Computed values

## orthorhombic CaPd6Pt6 in Immm
r²SCAN results
reflectivity at 450 nm: 59 %
reflectivity at 550 nm: 64 %
reflectivity at 633 nm: 69 %
reflectivity at 650 nm: 70 %

## burpalite (Na2CaZrSi2O7F2), substitutional Mg on the Na site, at (0.11, 0.07, 0.12) on a 4e lattice site
r²SCAN with HSE06 band edges results
ZPL position for hole capture by a center of charge 0: 5.91 eV
Franck–Condon shift for hole capture at charge 0: 1.34 eV
average phonon energy ⟨ħω⟩ for hole trapping at a defect of charge 0: 76 meV
lower bound to the Huang-Rhys S factor for hole capture at a centre in charge state 0: 17.6
classical hole capture barrier from the configuration coordinate diagram (initial charge 0): 3.91 eV
vertical emission energy for radiative hole capture by the 0 state: 4.57 eV

## tetragonal VMnNi2 in P4/mmm
r²SCAN + spin-orbit coupling results
V orbital moment for magnetization along the c axis: -0.018 μ_B
Ni orbital moment for magnetization along the c axis: 0.019 μ_B
V orbital moment for magnetization along the a axis: -0.010 μ_B
Ni orbital moment for magnetization along the a axis: 0.019 μ_B

## northupite (Na3Mg(CO3)2Cl)
r²SCAN results
remark: without LO-TO splitting
top zone-centre optical mode: 1566 cm⁻¹

## Zn2GeSiAs4 in I-42m, at 600 K
r²SCAN results
phonon frequency below which 50% of the heat is carried for a grain size of 100 nm: 67 cm⁻¹
phonon frequency below which 90% of the heat is carried for a grain size of 100 nm: 149 cm⁻¹

## rhombohedral KLuTe2 (10-11) in R-3m
r²SCAN results
surface energy σ: 0.43 J m-2

## rhombohedral Bi2AlCrO6 in R3
r²SCAN+U results
calculated direct gap Eg^dir: 2.78 eV
calculated Eg (with SOC): 2.36 eV

## tetragonal YCuGa5 in P4/mmm
r²SCAN results
crystallographic density Dx: 6.651 g/cm³
average nearest-neighbour interatomic distance: 2.654 Å
unit cell dimension a: 4.314 Å
lattice constant c: 6.721 Å
mean Cu-site bond distance (CN = 8): 2.528 Å

## In0.3125Al0.6875As0.375P0.625/GaP0.5625As0.4375, pseudomorphic on GaAs(001)
HSE06 + spin-orbit coupling results
conduction band lineup (GaP0.5625As0.4375 measured from In0.3125Al0.6875As0.375P0.625): 0.152 eV
valence band lineup (In0.3125Al0.6875As0.375P0.625 measured from GaP0.5625As0.4375): -0.467 eV
calculated bandgap of In0.3125Al0.6875As0.375P0.625: 2.026 eV
calculated bandgap of GaP0.5625As0.4375: 1.711 eV

## olivine-type Mg2SiSe4
r²SCAN results
Mg RMS displacement per axis at 298 K: 0.117 Å
Si RMS displacement per axis at 298 K: 0.091 Å
Se RMS displacement per axis at 298 K: 0.099 Å

## As2Se3 in P-1
r²SCAN+rVV10 shifted to the HSE06 gap results
refractive index (589 nm, 37° from c): 3.11
RI at 589 nm (vibration direction 27° from b): 3.25
589 nm refractive index along an indicatrix axis inclined at 25° to a: 3.33

## Cmcm CaPtO3(010) on Pnma LaScO3(111)
r²SCAN+rVV10 results
closest atomic contact across the interface: 2.18 Å
interfacial dipole energy: -1.58 eV